Computed values

## MgHf4S8 [C2/m]
r2SCAN results
spectral width of the hyperbolic regime: 1.10 eV
average interband ε₂ between 800 and 2500 nm: 0.52

## SrMgCu [Immm]
r2SCAN results
spectral width of the hyperbolic regime: 0.00 eV
average interband ε₂ between 800 and 2500 nm: 38